Calculated properties

Calculations on Y<sub>2</sub>SiSe [C2/c, no. 15] with r2SCAN yield a maximum ρλ over the transport axes of 87.4 ×10⁻¹⁶ Ω m².
Calculations on FeAuZn [P4/nmm, no. 129] with r2SCAN yield a maximum ρλ over the transport axes of 50.1 ×10⁻¹⁶ Ω m².
With r2SCAN, we obtain for Eu<sub>2</sub>Os<sub>3</sub>B<sub>5</sub> [C2, no. 5] a maximum ρλ over the transport axes of 50.3 ×10⁻¹⁶ Ω m².
With r2SCAN, we obtain for Sr6Ca12Mg [R-3] a maximum ρλ over the transport axes of 28.7 ×10⁻¹⁶ Ω m².
With r2SCAN, we obtain for Pd5HgP [P4/mmm] a maximum ρλ over the transport axes of 14.8 ×10⁻¹⁶ Ω m².
Calculations on PdPt5Cu4 [P4/mmm] with r2SCAN yield a maximum ρλ over the transport axes of 10.7 ×10⁻¹⁶ Ω m² and a current spin polarization of 7 %.
Calculations on Mg2PtCu3 [R-3m] with r2SCAN yield a maximum ρλ over the transport axes of 25.6 ×10⁻¹⁶ Ω m².
With r2SCAN, we obtain for Ti<sub>3</sub>ZnAl<sub>2</sub> [Cmmm, no. 65] a maximum ρλ over the transport axes of 34.9 ×10⁻¹⁶ Ω m².
With r2SCAN, we obtain for SrMgIrO<sub>6</sub> [P312, no. 149] a maximum ρλ over the transport axes of 139 ×10⁻¹⁶ Ω m² and a current spin polarization of 80 %.
Calculations on Sc<sub>2</sub>NiCu<sub>6</sub> [C2/m, no. 12] with r2SCAN yield a maximum ρλ over the transport axes of 18.6 ×10⁻¹⁶ Ω m².
With r2SCAN, we obtain for Y<sub>3</sub>AgAl<sub>3</sub>Ge<sub>2</sub> [P-62m, no. 189] a maximum ρλ over the transport axes of 32.6 ×10⁻¹⁶ Ω m².
With r2SCAN+rVV10, we obtain for Y<sub>5</sub>PTe<sub>5</sub> [C2/m, no. 12] a maximum ρλ over the transport axes of 35.9 ×10⁻¹⁶ Ω m².